Simulation summary

Task: estimate the r2SCAN meta-GGA result for ordered K2Au2Sn0.5Ge0.5 (C2, No. 5).
Answer: crystal density 6.640 g/cm3, mean NN distance 2.907 Å, cell parameter a 10.79 Å, lattice constant b 6.713 Å, lattice parameter c 7.966 Å and lattice parameter β (conventional cell) 100.3 degrees

Q: What does r2SCAN+rVV10 give for KAlTe2 (C2/c)?
A: The crystal density is 3.79 g/cm3, the energy above the convex hull of competing phases is 10 meV per atom and the atomization energy per atom is 3.36 eV atom⁻¹.

Task: estimate the r2SCAN+rVV10 result for K2BaSnTe4 (potassium barium tin telluride) (I-42m, No. 121).
Answer: crystal density 4.77 g/cm3, energy above the convex hull of competing phases 2 meV per atom and atomization energy per atom 3.35 eV atom⁻¹
When K2BaSnTe4 (cubic) is measured, the density is 4.745 g/cm³ (single crystal, calculated from X-ray cell).

Q: What does r2SCAN meta-GGA give for NaDyPd6O8 (sodium dysprosium palladium oxide) (Pm-3, No. 200)?
A: The crystal density is 8.30 g/cm3 and the energy above the convex hull of competing phases is -34 meV per atom.

Q: What does r2SCAN+U give for Sr2FeSnO6 (Fm-3m)?
A: The crystal density is 5.95 g/cm3.

Q: What does r2SCAN meta-GGA give for SrW5Si3 (strontium tungsten silicide) (Pmma, No. 51)?
A: The crystal density is 11.30 g/cm3, the energy above the convex hull of competing phases is 66 meV per atom, the atomization energy per atom is 6.34 eV atom⁻¹ and the N(E_F) is 0.37 per eV per atom.

Q: What does r2SCAN meta-GGA give for a-B23Co72Ta5 (remark: a learned potential made the glass)?
A: The volumetric mass density is 9.07 g/cm3.

Task: estimate the r2SCAN meta-GGA result for ThCuAsSe (P-3m1, No. 164).
Answer: crystal density 7.41 g/cm3, energy above the convex hull of competing phases 58 meV per atom and atomization energy per atom 4.99 eV atom⁻¹